GAM predicts that AuHg5 [P21/m] (remark: doubtful: it includes the strain energy of another functional's geometry) has a formation enthalpy of 0.35 eV/atom.